Computed values

| crystal | symmetry | functional | remark | result |
|---|---|---|---|---|
| tetragonal TiH2 | - | PBE | - | unit cell volume (6 atoms) 43.31 Å³; volume per atom 7.219 Å³ |
| Sn2ZrBaO7 | C2 | HSE06 | - | unit-cell volume 360.0 Å³; number of formula units Z 2; volume per atom 16.37 Å³ |
| Pb3Sr | Pm-3m | r2SCAN | - | volume of the conventional unit cell (Z = 1) 125.4 Å³ |
| Al4NiRhRu2 | P4mm | TM | - | unit cell volume 102.9 Å³; number of atoms in the cell 8 |
| ordered Ge0.75Sn0.25 | P21/m | MACE-MPA-0 (machine-learned potential) | - | cell volume 211.1 Å³; number of atoms in the cell 8 |
| LaNaK2F6 | I4/m | PET-MAD-S 1.6 (machine-learned potential) | - | unit cell volume 351.9 Å³; number of atoms in the cell 20 |
| CuTlBrI | P3m1 | PBEsol | - | unit cell volume 136.0 Å³; number of atoms in the cell 4 |
| AsN2F5 | Immm | rev-vdW-DF2 | doubtful: two programs disagree under rev-vdW-DF2 | conventional cell volume (16 atoms) 250.9 Å³ |
| PbHfBa2O6 | P4/mmm | MACE-MPA-0 (machine-learned potential) | - | cell volume (Z = 1) 155.9 Å³ |
| SrCu3O4 | Cmmm | MACE-MPA-0 (machine-learned potential) | - | unit cell volume (Z = 2) 221.5 Å³ |
| Al3PtRu2 | P2/m | PBEsol | - | conventional cell volume (6 atoms) 80.36 Å³ |
| Mn2BeO8 | P-3m1 | r2SCAN+D3(BJ) | - | unit cell volume (Z = 1) 135.6 Å³ |
| AlGaPdLa | R3m | r2SCAN+SOC | - | cell volume V (hexagonal axes, Z = 3) 261.1 Å³ |
| BiTl | Pm-3m | LDA | - | unit cell volume 57.88 Å³; number of atoms in the cell 2 |
| SnCo2NiO6 | R3 | r2SCAN+U+rVV10 | - | unit cell volume (hexagonal axes) 290.4 Å³; number of atoms in the cell 30; volume per atom 9.680 Å³ |
| Cr2TiW2N5 | P3m1 | PET-OMat-S (machine-learned potential) | - | unit-cell volume (Z = 1) 95.41 Å³; volume per atom 9.541 Å³ |